hexagonal Lu2Si3V (P63/mmc) was studied in r²SCAN, where its unit cell volume (12 atoms) equals 204.4 Å³.
Cd3ZnS3Se (R3m) was studied in PBEsol, where its unit cell volume (hexagonal axes) equals 576.2 Å³ and its number of formula units Z equals 3.
Ba3WInP4 (P6322) was studied in r²SCAN, where its unit cell volume equals 519.3 Å³ and its number of formula units Z equals 2.
B2 CoFe (Pm-3m) was studied in PBEsol, where its unit cell volume equals 21.95 Å³ and its number of atoms in the cell equals 2.
Within PBEsol, tetragonal Hf2Ir3Mg (P4/mmm) is found to have a unit cell volume (Z = 1) of 98.49 Å³ and a volume per atom of 16.41 Å³.
Within r2SCAN+rVV10, rhombohedral FLiMo2S4 (R3m) is found to have a unit cell volume (hexagonal axes) of 770.4 Å³ and a number of formula units Z of 6.
Within r²SCAN, tetragonal Hg3Pb3S2Se4 (P4mm) is found to have a unit cell volume of 310.6 Å³ and a number of formula units Z of 1.
Within SevenNet-l3i5 (machine-learned potential), Sc4Co2NiZn (R-3m) is found to have a unit cell volume (hexagonal axes) of 391.3 Å³ and a number of formula units Z of 3.